| compound | symmetry | method | remark | result |
|---|---|---|---|---|
| cubic CrSbSe | No. 198 | MGGAC | - | total magnetic moment 3.00 μB/formula unit |
| tetragonal Ca3Fe2Zr2SiO12 | No. 142 | r²SCAN+U | - | total magnetic moment 0.00 μB per formula unit |
| YMnFeSi2 | I-4m2 | mBEEF | other calculations of this phase find no net moment | net magnetisation 2.80 μB per formula unit |
| rhombohedral BaSc2FeO6 | No. 148 | LDA | another spin order may be lower | total spin moment 2.0 μB per formula unit |
| tetragonal cesium tetrafluoromanganate(II) (Cs2MnF4) | No. 139 | HISS | not the ground state | net magnetic moment 5.00 μB/formula unit |
| cubic WCoSn | No. 216 | r2SCAN | - | net magnetic moment 1.0 μB/formula unit |
| triclinic RbIrF7 | No. 2 | r2SCAN | - | magnetic moment 3.00 μB per formula unit |
| orthorhombic K3BeH5 | No. 62 | r²SCAN+rVV10 | - | magnetic moment per formula unit 0.00 μB |